Computed values

[HSEsol] Zr2BrCl3 (space group Pnma): calculated band gap Eg = 0.73 eV
[r²SCAN] cubic ordered Mg0.75Zn0.25O (space group #221), -2% biaxial strain parallel to (001): calculated band gap Eg = 3.05 eV
[r²SCAN] cubic titanium carbide (TiC) (space group #225), in the unit cell of ZrC: calculated band gap Eg = 0.00 eV
[HSE06] 2H-LiNbS2 (space group #194): calculated band gap Eg = 1.15 eV
[LDA] β-strontium cyanamide, +1.6% biaxial strain parallel to (0001): calculated band gap Eg = 2.90 eV
[an optimally tuned hybrid with spin-orbit coupling] monoclinic BiCdO2Cl (space group #11): calculated band gap Eg = 4.53 eV
[HSE06] K3AgAu2Bi2 (space group C2/m): calculated band gap Eg = 1.14 eV
[HSE06@PBE] monoclinic ordered In0.25Ga0.25Al0.5P (space group #6): calculated band gap Eg = 2.25 eV
[r²SCAN+rVV10] rhombohedral LiMo2S4F (space group #166): calculated band gap Eg = 1.11 eV
[HSE06] double perovskite Pb2MgTeO6 (space group #148): calculated band gap Eg = 4.18 eV
[HSE06] PbMg(CO3)2 (space group R-3): calculated band gap Eg = 5.78 eV
[HSE06] tetragonal TbAgS2 (space group #113) (remark: 4f levels left out): calculated band gap Eg = 2.19 eV
[HSE06] tetragonal BaPbTi2O6 (space group #107): calculated band gap Eg = 3.25 eV
[HSE06@PBE] rhombohedral cadmium zirconate (CdZrO3) (space group #161), under uniaxial strain of +3% in the [1-100] direction: calculated band gap Eg = 4.04 eV
[DD-r²SCANH with spin-orbit coupling] orthorhombic cesium tetrafluorobromate (CsBrF4) (space group #71): calculated band gap Eg = 7.55 eV
[HSE06] Tl2MoO4 (space group C2): calculated band gap Eg = 4.13 eV